Calculated properties

ordered Sb2Te1.5Se1.5 (space group R3m, No. 160) was studied in r2SCAN+D4, where its net magnetization equals 0.00 μ_B/atom.